DFT results

compound  symmetry  theory  remark  result
trigonal calcium aluminum germanide (CaAlGe2)  P-3m1  r2SCAN  -  total magnetic moment per formula unit 0.00 μB
M-neodymium orthotantalate  -  r2SCAN+rVV10  4f moments left out  total spin moment 0.00 μB per formula unit
monoclinic BaCoSeSO8  Cm  TM  another spin order may be lower  total magnetic moment 3.0 μB per formula unit
Rb3CrMn2As3  Cmme  r2SCAN+rVV10  -  total magnetic moment per formula unit 0.00 μB
trigonal cesium mercury chloride (CsHgCl3)  P3221  PBE  -  total magnetic moment 0.00 μB per formula unit
hexagonal LaYCuPO2  P63mc  r2SCAN  -  total spin moment 0.00 μB/formula unit
LiSc2OsO6  P21/c  r2SCAN  another spin order may be lower  net moment per formula unit 3.0 μB
tetragonal Mn-Co-Ga compound Mn2CoGa  P4mm  SCAN  another spin order may be lower  total magnetic moment 7.84 μB/formula unit